Calculated properties

When P63/mmc Lu(0001) on R-3c Al2O3(0001) is calculated with r2SCAN+rVV10, the shortest interatomic distance across the interface is 2.30 Å and the potential step due to the interface dipole is 1.07 eV.
When ordered Cd0.2Zn0.8Se in R3m is calculated with r2SCAN+rVV10, the heat of formation is -0.79 eV per atom.